1. Ni5Si (P-62m): PET-MAD-S 1.6 (machine-learned potential) cell volume (6 atoms) 62.34 Å³
2. AlSc2N3 (P-3m1): DFT (LDA) unit-cell volume 60.02 Å³, number of atoms in the cell 6
3. VNbLu₂O₈ (I-4): DFT-PBEsol unit-cell volume (24 atoms) 277.0 Å³
4. SnPdBaS₄ (I4/mcm): DFT-r2SCAN volume of the unit cell (Z = 4) 782.3 Å³
5. NaRb2TlI6 (R-3): DFT-PBEsol unit-cell volume (hexagonal axes, 30 atoms) 1262 Å³
6. wurtzite BeO (P63mc): PET-MAD-S 1.6 (machine-learned potential) unit cell volume 27.39 Å³, number of formula units Z 2, volume per atom 6.847 Å³
7. AlZnV₄Nb₂ (R-3m): DFT-r2SCAN unit cell volume (hexagonal axes, 24 atoms) 368.9 Å³
8. NbTiMn4 (F-43m): DFT-r2SCAN (remark: doubtful) cell volume 322.1 Å³, number of atoms in the cell 24